Computed values

Compound; Space group; Functional; Result
Sr2MnO4H; P21; r²SCAN+U; "density 4.89 g/cm³; energy above competing phases 21 meV/atom; states at Fermi level 0.08 per eV per atom"
Na2GeB3; R-3m; DFT (r2SCAN); energy of formation -0.09 eV per atom
RbCeS2; R-3m; DFT (r2SCAN); "largest atomic moment 1.00 μB; magnetisation 0.10 T; lead of parallel spins over the best other order 0.0 meV per magnetic atom"
NaLi3MgC3O9; Pm; hybrid DFT (HSE06); volume 10.9 Å³ per atom